First-principles data

(010)-oriented monoclinic lithium yttrium tungsten oxide LiYW₂O₈ surface (P2/c), 4 O termination above Y by r²SCAN => surface energy per unit area 0.5 J/m²
(201)-oriented monoclinic Ge₂SiAs₂ surface (C2/m) by r²SCAN => surface energy per unit area 0.3 J/m²
SrS2 (I4/mcm), (101) surface, ending in half a plane of Sr over S by r²SCAN => surface energy per unit area 0.8 J/m²